Calculated properties

Ba2AuN (R3m) | HSE (remark: doubtful: it includes the strain energy of another functional's geometry) | formation energy from the elements: -0.53 eV atom⁻¹
Ni3Ga2Te2 (R-3m) | r²SCAN | Ni-3d N(E_F) per eV per Ni atom: 0.50 | Ga-4s N(E_F) per eV per Ga atom: 0.23 | Ga-4p N(E_F) per eV per Ga atom: 0.20 | Te-5s N(E_F) per eV per Te atom: 0.014 | Te-5p N(E_F) per eV per Te atom: 0.36